Simulation summary

1. potassium magnesium plutonium selenide (K2MgPuSe4) [P2/m, no. 10]: r²SCAN+rVV10 unit cell volume 220.3 Å³, number of atoms in the cell 8